r²SCAN gives intermetallic Ti₅NbCo₄ (P4/mmm, no. 123) a cell volume of 142.0 Å³ and a number of formula units Z of 1.
TM predicts that Sc₆P₃TeSe₂ (C2/m, no. 12) has a cell volume of 481.2 Å³, a number of atoms in the cell of 24 and a volume per atom of 20.05 Å³.
PBEsol predicts that the rubidium sodium indium iodide Rb₂NaInI₄ (P2/m, no. 10) has a cell volume (Z = 1) of 338.8 Å³.
r2SCAN+rVV10 predicts that InAl3As4 (I-42m) has a cell volume (16 atoms) of 382.6 Å³.